According to r2SCAN+U+rVV10, triclinic Co₂PuI₈ in P1̄ has a V_zz(Co) of 1.89 ×10²¹ V/m², an electric field gradient asymmetry η at the cobalt nucleus of 0.51, a magnitude of the Co quadrupole coupling constant of 19.2 MHz and a highest NQR transition frequency for Co of 3.99 MHz.

At the r²SCAN level, rhombohedral MgIr₃(SO₄)₆ in R3 shows a V_zz(Mg) of -0.55 ×10²¹ V/m², an electric field gradient asymmetry η at the magnesium nucleus of 0.00, a magnitude of the Mg quadrupole coupling constant of 2.66 MHz and a highest NQR transition frequency for Mg of 0.799 MHz.

According to r²SCAN, orthorhombic lanthanum tantalum oxynitride (LaTaON₂) in Fmmm has a V_zz(La) of -12.0 ×10²¹ V/m², an electric field gradient asymmetry η at the lanthanum nucleus of 0.71, a magnitude of the La quadrupole coupling constant of 59.9 MHz, a highest NQR transition frequency for La of 12.2 MHz, a V_zz(Ta) of 29.5 ×10²¹ V/m² and an electric field gradient asymmetry η at the tantalum nucleus of 0.08.

According to r²SCAN, trigonal YBiRuO₆ in P3̄1c has a V_zz(Ru) of -0.33 ×10²¹ V/m², an electric field gradient asymmetry η at the ruthenium nucleus of 0.00, a magnitude of the Ru quadrupole coupling constant of 3.70 MHz, a highest NQR transition frequency for Ru of 1.11 MHz, a V_zz(O) of 8.29 ×10²¹ V/m² and an electric field gradient asymmetry η at the oxygen nucleus of 0.55.

According to r2SCAN+rVV10, hexagonal MoAt₃ in P6₃/mcm has a V_zz(Mo) of -0.83 ×10²¹ V/m², an electric field gradient asymmetry η at the molybdenum nucleus of 0.00, a magnitude of the Mo quadrupole coupling constant of 0.443 MHz, a highest NQR transition frequency for Mo of 0.133 MHz, a V_zz(At) of -85.9 ×10²¹ V/m² and an electric field gradient asymmetry η at the astatine nucleus of 0.48.

At the r²SCAN level, tetragonal CaRuIrSi₂ in I4̄m2 shows a V_zz(Si) of 1.85 ×10²¹ V/m² and an electric field gradient asymmetry η at the silicon nucleus of 0.38.

According to r²SCAN, tetragonal ScW₂Mo₃ in P4/mmm has a V_zz(Sc) of -0.13 ×10²¹ V/m², an electric field gradient asymmetry η at the scandium nucleus of 0.00, a magnitude of the Sc quadrupole coupling constant of 0.708 MHz, a highest NQR transition frequency for Sc of 0.152 MHz, a V_zz(W) of -2.26 ×10²¹ V/m² and an electric field gradient asymmetry η at the tungsten nucleus of 0.00.

According to r2SCAN+rVV10, monoclinic CsAcHgS₃ in P2₁/m has a V_zz(Cs) of -2.61 ×10²¹ V/m², an electric field gradient asymmetry η at the cesium nucleus of 0.11, a magnitude of the Cs quadrupole coupling constant of 0.216 MHz, a highest NQR transition frequency for Cs of 0.046 MHz, a V_zz(Ac) of 15.5 ×10²¹ V/m² and an electric field gradient asymmetry η at the actinium nucleus of 0.71.

At the r²SCAN level, monoclinic Sr₂RhF₇ in P2₁/c shows a V_zz(Rh) of -2.88 ×10²¹ V/m² and an electric field gradient asymmetry η at the rhodium nucleus of 0.42.

At the r²SCAN level, AgIn(SO4)2 in C2/m shows a V_zz(S) of -2.99 ×10²¹ V/m², an electric field gradient asymmetry η at the sulfur nucleus of 0.17, a magnitude of the S quadrupole coupling constant of 5.02 MHz and a highest NQR transition frequency for S of 2.52 MHz.

According to r²SCAN, LaY6Sc2 in P-62m has a V_zz(La) of 1.41 ×10²¹ V/m², an electric field gradient asymmetry η at the lanthanum nucleus of 0.00, a magnitude of the La quadrupole coupling constant of 7.04 MHz, a highest NQR transition frequency for La of 1.51 MHz, a V_zz(Sc) of 0.11 ×10²¹ V/m² and an electric field gradient asymmetry η at the scandium nucleus of 0.00.

At the r²SCAN level, cubic LiIn₂GaF₆ in Fm3̄m shows a V_zz(Li) of 0.00 ×10²¹ V/m², a V_zz(In) of 0.00 ×10²¹ V/m², a V_zz(Ga) of 0.00 ×10²¹ V/m², a V_zz(F) of 8.91 ×10²¹ V/m² and an electric field gradient asymmetry η at the fluorine nucleus of 0.00.

At the r2SCAN+rVV10 level, monoclinic Tl₂HfBr₄Cl₂ in C2/m shows a V_zz(Tl) of -3.45 ×10²¹ V/m², an electric field gradient asymmetry η at the thallium nucleus of 0.44, a V_zz(Hf) of -14.2 ×10²¹ V/m², an electric field gradient asymmetry η at the hafnium nucleus of 0.13, a magnitude of the Hf quadrupole coupling constant of 1156 MHz and a highest NQR transition frequency for Hf of 247 MHz.

According to r²SCAN, Mg5Si2O8F2 in P21/c has a V_zz(Si) of -1.91 ×10²¹ V/m², an electric field gradient asymmetry η at the silicon nucleus of 0.22, a V_zz(F) of -4.70 ×10²¹ V/m² and an electric field gradient asymmetry η at the fluorine nucleus of 0.70.

According to r2SCAN+rVV10, trigonal KPbScBr₆ in P3̄1c has a V_zz(Sc) of -0.181 ×10²¹ V/m², an electric field gradient asymmetry η at the scandium nucleus of 0.00, a magnitude of the Sc quadrupole coupling constant of 0.961 MHz, a highest NQR transition frequency for Sc of 0.206 MHz, a V_zz(Br) of -12.9 ×10²¹ V/m² and an electric field gradient asymmetry η at the bromine nucleus of 0.39.

According to r²SCAN, tetragonal SmCo₄B₄ in P4₂/n has a V_zz(Co) of 2.01 ×10²¹ V/m², an electric field gradient asymmetry η at the cobalt nucleus of 0.99, a magnitude of the Co quadrupole coupling constant of 20.4 MHz, a highest NQR transition frequency for Co of 3.91 MHz, a V_zz(B) of 1.19 ×10²¹ V/m² and an electric field gradient asymmetry η at the boron nucleus of 0.52.

According to r2SCAN+rVV10, rhombohedral TlTmTe₂ in R3̄m has a V_zz(Tl) of -3.68 ×10²¹ V/m², an electric field gradient asymmetry η at the thallium nucleus of 0.00, a V_zz(Te) of 3.57 ×10²¹ V/m² and an electric field gradient asymmetry η at the tellurium nucleus of 0.00.

At the r²SCAN level, Ca2CuZn4Ga3 in P-4m2 shows a V_zz(Ca) of 0.98 ×10²¹ V/m², an electric field gradient asymmetry η at the calcium nucleus of 0.47, a magnitude of the Ca quadrupole coupling constant of 0.971 MHz, a highest NQR transition frequency for Ca of 0.203 MHz, a V_zz(Cu) of 0.64 ×10²¹ V/m² and an electric field gradient asymmetry η at the copper nucleus of 0.00.

According to r²SCAN, tetragonal CaIrGe in P4/nmm has a V_zz(Ca) of -1.17 ×10²¹ V/m², an electric field gradient asymmetry η at the calcium nucleus of 0.00, a magnitude of the Ca quadrupole coupling constant of 1.15 MHz, a highest NQR transition frequency for Ca of 0.247 MHz, a V_zz(Ge) of -2.24 ×10²¹ V/m² and an electric field gradient asymmetry η at the germanium nucleus of 0.00.

According to r2SCAN+rVV10, tetragonal PbHg₂S₂I₂ in P4/mbm has a V_zz(Pb) of -9.75 ×10²¹ V/m², a V_zz(S) of -11.2 ×10²¹ V/m², an electric field gradient asymmetry η at the sulfur nucleus of 0.51, a magnitude of the S quadrupole coupling constant of 18.7 MHz and a highest NQR transition frequency for S of 9.77 MHz.

According to r²SCAN, tetragonal Ti₂WSn in P4/mmm has a V_zz(Sn) of 3.06 ×10²¹ V/m² and an electric field gradient asymmetry η at the tin nucleus of 0.00.

According to r²SCAN, cubic hafnium dodecaboride (HfB₁₂) in Fm3̄m has a V_zz(Hf) of 0.00 ×10²¹ V/m², a V_zz(B) of 1.14 ×10²¹ V/m², an electric field gradient asymmetry η at the boron nucleus of 0.91, a magnitude of the B quadrupole coupling constant of 1.12 MHz and a highest NQR transition frequency for B of 0.634 MHz.

At the r²SCAN level, monoclinic Hf₂CuP in P2₁/m shows a V_zz(Cu) of 3.68 ×10²¹ V/m², an electric field gradient asymmetry η at the copper nucleus of 0.67, a magnitude of the Cu quadrupole coupling constant of 19.6 MHz, a highest NQR transition frequency for Cu of 10.5 MHz, a V_zz(P) of 1.40 ×10²¹ V/m² and an electric field gradient asymmetry η at the phosphorus nucleus of 0.12.

According to r²SCAN, cubic La₅Fe₃Ga₂ in I2₁3 has a V_zz(Fe) of 6.81 ×10²¹ V/m², an electric field gradient asymmetry η at the iron nucleus of 0.30, a V_zz(Ga) of 4.94 ×10²¹ V/m², an electric field gradient asymmetry η at the gallium nucleus of 0.27, a magnitude of the Ga quadrupole coupling constant of 20.4 MHz and a highest NQR transition frequency for Ga of 10.3 MHz.